Compound & Space group & Method & Result \\
\hline
La3CuO6 & P2/m & r²SCAN+U & share of the heat-carrying phonons' scattering that is by four-phonon collisions at 300 K by the Boltzmann equation in r2SCAN+U 6.0 % \\
spinel Fe2GeO4 & - & r²SCAN+U & share of the heat-carrying phonons' scattering that is by four-phonon collisions at 300 K by the Boltzmann equation in r2SCAN+U 3.1 %; rise in the lattice thermal conductivity in r2SCAN+U at 300 K with one isotope of each element 0.89 % \\